{"compound": "HfSb", "space_group": "Cmcm", "method": "DFT-r2SCAN", "total spin moment per formula unit [μB]": 0.00}
{"compound": "Hf3InN", "space_group": "Pm-3m, No. 221", "method": "r2SCAN+rVV10", "net magnetic moment [μB/formula unit]": 0.00}
{"compound": "CrO6RuSr2", "space_group": "R-3, No. 148", "method": "DFT-PBE", "magnetic moment [μB per formula unit]": 0.00}
{"compound": "Fe4In2O9", "space_group": "P-3c1, No. 165", "method": "DFT-r2SCAN", "total magnetic moment [μB per formula unit]": 0.00}
{"compound": "Nb3Se4", "space_group": "P63/m, No. 176", "method": "DFT-r2SCAN", "total spin moment [μB/formula unit]": 0.00}
{"compound": "NaBaAg2Te4", "space_group": "P4mm", "method": "r2SCAN+rVV10", "total spin moment [μB/formula unit]": 0.00}
{"compound": "Li2Si2O5", "space_group": "Pbcm", "method": "DFT-r2SCAN", "total spin moment [μB/formula unit]": 0.00}
{"compound": "Hf3Nb2Si3", "space_group": "P63/mcm, No. 193", "method": "DFT-r2SCAN", "net moment per formula unit [μB]": 0.00}
{"compound": "Co3GaMn2S8", "space_group": "R-3m, No. 166", "method": "rev-vdW-DF2", "remark": "not the ground state", "total spin moment per formula unit [μB]": 9.12}
{"compound": "HfSn3O8", "space_group": "P2/m", "method": "DFT-r2SCAN", "net magnetic moment [μB per formula unit]": 0.00}
{"compound": "C3LuTa2", "space_group": "C2/m, No. 12", "method": "DFT-r2SCAN", "total spin moment [μB per formula unit]": 0.00}
{"compound": "AgPdTb2", "space_group": "Fm-3m, No. 225", "method": "DFT-PBE", "remark": "4f moments left out", "total spin moment per formula unit [μB]": 0.00}
{"compound": "Cu7Ga", "space_group": "Fm-3m, No. 225", "method": "DFT-r2SCAN", "net magnetic moment [μB/formula unit]": 0.00}
{"compound": "Rb2PtH6", "space_group": "Fm-3m", "method": "DFT-r2SCAN", "net moment per formula unit [μB]": 0.00}
{"compound": "CuPt3O6", "space_group": "Cmmm", "method": "DFT-PBE", "net moment per formula unit [μB]": 0.00}
{"compound": "Na3NiO6Pd2", "space_group": "C2/m, No. 12", "method": "r2SCAN+U", "magnetic moment [μB/formula unit]": 0.00}
{"compound": "AlCa2IrO6", "space_group": "C2/m, No. 12", "method": "DFT-r2SCAN", "remark": "another spin order may be lower", "total magnetization [μB per formula unit]": 2.00}
{"compound": "CuNi4O5", "space_group": "C2, No. 5", "method": "DFT-r2SCAN", "magnetic moment [μB per formula unit]": 0.00}
{"compound": "Al9Cu3Na", "space_group": "C2/m, No. 12", "method": "DFT-r2SCAN", "total magnetic moment per formula unit [μB]": 0.00}
{"compound": "Ce3Sn", "space_group": "Pm-3m, No. 221", "method": "DFT-r2SCAN", "total spin moment [μB per formula unit]": 3.27}
{"compound": "Ag5O6V2", "space_group": "P-31m, No. 162", "method": "PBE+U", "remark": "another spin order may be lower", "net magnetic moment [μB/formula unit]": 1.90}
{"compound": "Bi5Na14", "space_group": "I4/m, No. 87", "method": "DFT-r2SCAN", "magnetic moment per formula unit [μB]": 0.00}
{"compound": "wurtzite BeTe", "space_group": "P63mc, No. 186", "method": "r2SCAN+rVV10", "magnetic moment [μB per formula unit]": 0.00}
{"compound": "AgCu7", "space_group": "Fm-3m, No. 225", "method": "DFT-r2SCAN", "net magnetic moment [μB per formula unit]": 0.00}
{"compound": "Mn3OF5", "space_group": "C2/m", "method": "r2SCAN+U", "total magnetic moment per formula unit [μ_B]": 14.00}
{"compound": "TbNiGa4", "space_group": "Cmcm", "method": "DFT-r2SCAN", "remark": "4f moments left out", "magnetic moment [μB per formula unit]": 0.00}
{"compound": "HfO6Pb2Ru", "space_group": "P4/mmm, No. 123", "method": "DFT-PBEsol", "remark": "another spin order may be lower", "total spin moment [μB per formula unit]": 1.23}
{"compound": "La4O4Se3", "space_group": "Amm2, No. 38", "method": "r2SCANh", "total magnetization [μB per formula unit]": 0.00}
{"compound": "CuLaSeTe", "space_group": "P3m1, No. 156", "method": "r2SCAN+rVV10", "net magnetic moment [μB per formula unit]": 0.00}
{"compound": "Al2O6W", "space_group": "P42/mnm, No. 136", "method": "r2SCAN+U", "magnetic moment [μB/formula unit]": 0.00}
{"compound": "Ge2LaMn2N", "space_group": "Cmmm, No. 65", "method": "HSE03", "magnetic moment [μB/formula unit]": 0.00}
{"compound": "O6Sc3Y", "space_group": "P21/m, No. 11", "method": "DFT-r2SCAN", "total magnetic moment [μB per formula unit]": 0.00}